Computed values

When a random alloy of Ba1.25Sr0.75SiO4 (Pnma) is calculated with HSE06 (remark: The cell didn't keep the structure that is given, since the atoms of one kind of site moved 0.26 Å together, so its values are those of a distorted form), the calculated energy gap including spin-orbit interaction is 6.29 eV. We ran r2SCAN on CuAu5Si (P4/mmm) and found that its calculated energy gap including spin-orbit interaction is 0.00 eV. We ran r2SCAN on HfRh6Ga5 (Cmmm) and found that its calculated energy gap including spin-orbit interaction is 0.00 eV. When a random solid solution of BPxAs1−xO4 (x = 0.476) (I-4, No. 82) is calculated with HSE06, the calculated energy gap including spin-orbit interaction is 7.36 eV, the calculated minimum direct band gap is 7.56 eV and the calculated bowing constant of the band gap is 3.11 eV. We ran HSE06 on Sr24Nb15O60(PO4) (R3m, No. 160) and found that its calculated energy gap including spin-orbit interaction is 5.83 eV. When Ir3In4 (R-3m, No. 166) is calculated with r2SCAN, the calculated energy gap including spin-orbit interaction is 0.00 eV. When Na3SnAs3 (Cm, No. 8) is calculated with HSE06, the calculated energy gap including spin-orbit interaction is 0.00 eV. We ran HSE06 on Ni3Pb2S2 (R-3m) and found that its calculated energy gap including spin-orbit interaction is 0.00 eV. When Pd8Au2Te (Immm, No. 71) is calculated with r2SCAN, the calculated energy gap including spin-orbit interaction is 0.00 eV. When LaIr2Ga5 (Immm, No. 71) is calculated with r2SCAN, the calculated energy gap including spin-orbit interaction is 0.00 eV. We ran HSE06 on a random solid solution of InxAl1−xP (x = 0.631) (F-43m, No. 216) and found that its calculated energy gap including spin-orbit interaction is 2.27 eV and its calculated bowing constant of the band gap is 0.69 eV. When PtCu2Au2 (Cmmm, No. 65) is calculated with r2SCAN, the calculated energy gap including spin-orbit interaction is 0.00 eV. We ran r2SCAN on Yb3Pt4 (R-3, No. 148) and found that its calculated energy gap including spin-orbit interaction is 0.00 eV. When Y3Sb2S (P-3m1, No. 164) is calculated with r2SCAN+rVV10, the calculated energy gap including spin-orbit interaction is 0.00 eV. We ran HSE06 on a random alloy of Ge2.222Si0.778N4 (P63/m) and found that its calculated energy gap including spin-orbit interaction is 4.32 eV. We ran r2SCAN on AcNiSbH (P3m1, No. 156) and found that its calculated energy gap including spin-orbit interaction is 0.00 eV. When Hf2Rh5As (Pbam, No. 55) is calculated with HSE06, the calculated energy gap including spin-orbit interaction is 0.00 eV. When a random alloy of Si0.745Ge0.255 (Fd-3m) is calculated with HSE06, the calculated energy gap including spin-orbit interaction is 1.05 eV and the calculated bowing constant of the band gap is 0.18 eV. When GaHfTa2N2 (P63/mmc, No. 194) is calculated with HSE06, the calculated energy gap including spin-orbit interaction is 0.00 eV. When a random alloy of Sc2S1.1Se1.9 (Fddd) is calculated with HSE06, the calculated energy gap including spin-orbit interaction is 1.48 eV, the calculated minimum direct band gap is 1.61 eV and the calculated bowing constant of the band gap is 0.27 eV. When HfPt5Sb (P4/mmm, No. 123) is calculated with r2SCAN, the calculated energy gap including spin-orbit interaction is 0.00 eV. When CmCuZnAs2 (P3m1, No. 156) is calculated with r2SCAN, the calculated energy gap including spin-orbit interaction is 0.00 eV. We ran r2SCAN on Hf4PdGa3 (Pmm2, No. 25) and found that its calculated energy gap including spin-orbit interaction is 0.00 eV. We ran r2SCAN on ZrPt9Ga2 (P4/mmm, No. 123) and found that its calculated energy gap including spin-orbit interaction is 0.00 eV.